Calculated properties

SevenNet-l3i5 (machine-learned potential) predicts that PdNiGeSi (#31) has a unit-cell volume (8 atoms) of 115.0 Å³ and a volume per atom of 14.38 Å³.

r²SCAN+rVV10 predicts that alpha-PbO2 (Pbcn) has a unit-cell volume of 162.2 Å³, a number of atoms in the cell of 12 and a volume per atom of 13.52 Å³.

AM05 gives Nb2SnC MAX phase (P63/mmc) a unit-cell volume (8 atoms) of 125.0 Å³.

EAM (force field) gives L11 NiCu a unit-cell volume (hexagonal axes, 6 atoms) of 68.44 Å³ and a volume per atom of 11.41 Å³.

PET-OMat-S (machine-learned potential) predicts that NiAs-type manganese monoantimonide has a unit-cell volume (Z = 2) of 80.55 Å³.

PET-OMAD-S (machine-learned potential) predicts that Ca$_8$Mg$_5$Zn (#65) has a unit-cell volume of 871.2 Å³ and a number of formula units Z of 2.

PBE predicts that gadolinium(III) arsenate (#63) has a unit-cell volume (24 atoms) of 374.9 Å³ and a volume per atom of 15.62 Å³.

r2SCAN gives Ti$_4$Ge$_2$C$_3$ (#164) a unit-cell volume of 112.1 Å³ and a number of atoms in the cell of 9.

PET-MAD-S 1.6 (machine-learned potential) predicts that AlBNAs (#8) has a unit-cell volume of 129.7 Å³ and a number of formula units Z of 2.

r²SCAN+U gives NaSr$_6$Ni$_3$O$_{12}$ (#155) a unit-cell volume (hexagonal axes, Z = 3) of 858.0 Å³ and a volume per atom of 13.00 Å³.

r2SCAN gives Sc$_4$BiTe$_3$ (#139) a unit-cell volume of 416.0 Å³ and a number of formula units Z of 2.

PBEsol predicts that KNa3H2O2Cl2 (Pm) has a unit-cell volume (10 atoms) of 163.8 Å³.

rev-vdW-DF2 predicts that Ta5NbN6 (Pmm2) has a unit-cell volume of 129.1 Å³, a number of formula units Z of 1 and a volume per atom of 10.76 Å³.

PET-OMAD-S (machine-learned potential) predicts that antifluorite sodium monosulfide has a unit-cell volume of 275.6 Å³ and a number of formula units Z of 4.

GFN1-xTB (tight binding) predicts that bcc elemental ruthenium has a unit-cell volume of 30.44 Å³ and a number of atoms in the cell of 2.

PET-OMat-S (machine-learned potential) predicts that α-tungstia (#129) (remark: doubtful) has a unit-cell volume of 114.8 Å³ and a number of atoms in the cell of 8.

AM05 predicts that Ca3Cu2 (Immm) has a unit-cell volume of 265.3 Å³ and a number of formula units Z of 2.

LDA gives HgZnTe$_2$ (#115) a unit-cell volume of 120.8 Å³ and a number of formula units Z of 1.

r2SCAN predicts that Zr$_3$MoAl$_2$N$_2$ (#156) has a unit-cell volume (Z = 1) of 124.2 Å³.

r²SCAN+rVV10 gives Sr$_3$In$_2$O$_5$Br$_2$ (#139) a unit-cell volume of 435.6 Å³ and a number of atoms in the cell of 24.

rev-vdW-DF2 gives monoclinic sodium aluminum hexafluoride a unit-cell volume of 237.8 Å³ and a number of formula units Z of 2.

HSE06 gives HfMoNi2Ge4 (P4mm) a unit-cell volume (8 atoms) of 119.1 Å³ and a volume per atom of 14.89 Å³.

HSE06 gives Mg$_5$Se$_4$Te (#87) a unit-cell volume of 429.4 Å³, a number of formula units Z of 2 and a volume per atom of 21.47 Å³.

r2SCAN predicts that A15 Mo$_3$Ge has a unit-cell volume (Z = 2) of 120.2 Å³.